DFT results

We ran MACE-MPA-0 (machine-learned potential) on In2AlSb3 (space group P3m1) and found that its conventional cell volume (6 atoms) is 203.6 Å³.

We ran vdW-DF-cx on Sm4GaSbS9 (space group Aea2) and found that its volume of the unit cell (120 atoms) is 2663 Å³.

We ran DFT-HSE06 on Mn8Ni7O24 (space group P3) and found that its conventional cell volume is 359.2 Å³, its number of atoms in the cell is 39 and its volume per atom is 9.210 Å³.

We ran r²SCAN+rVV10 on KNaAuBi (space group P21/m) and found that its unit cell volume is 238.2 Å³ and its number of formula units Z is 2.

We ran HSE06+D3(BJ) on Ti2ZrSe6 (space group R-3) and found that its unit cell volume (hexagonal axes) is 579.2 Å³ and its number of formula units Z is 3.

When BiAlCdTe (space group Cm) is calculated with DFT-HSE06, the unit-cell volume is 268.1 Å³, the number of formula units Z is 2 and the volume per atom is 33.51 Å³.

We ran Stillinger-Weber (force field) on Zn6SeS2Te3 (space group P31m) and found that its unit cell volume is 296.7 Å³ and its number of formula units Z is 1.

We ran PBE+D4 on TlGaSeTe (space group R3m) and found that its volume of the unit cell (hexagonal axes) is 358.8 Å³, its number of formula units Z is 3 and its volume per atom is 29.90 Å³.

We ran DFT (LDA) on N (space group R-3c) and found that its unit cell volume (hexagonal axes, 48 atoms) is 741.8 Å³ and its volume per atom is 15.45 Å³.

When Sc2Ti2Cu8InGa3 (space group I4/mmm) is calculated with DFT-PBEsol, the unit cell volume (32 atoms) is 469.2 Å³.

We ran r²SCAN+rVV10 on CSb7 (space group P-3m1) and found that its volume of the conventional unit cell is 1359 Å³ and its number of formula units Z is 6.

We ran WC on GaInPd2 (space group P4/mmm) and found that its unit cell volume is 63.43 Å³, its number of formula units Z is 1 and its volume per atom is 15.86 Å³.